r²SCAN run on LaNiO4 (lanthanum nickel oxide) in P-1, #2 finished: maximum local spin moment = 0.791 Bohr magnetons
PBEsol+U+SOC run on MnGe4Se5 in I4 (remark: not the ground state) finished: maximum local spin moment = 4.506 Bohr magnetons, largest single-atom μ_orb (magnitude) = 0.009 Bohr magnetons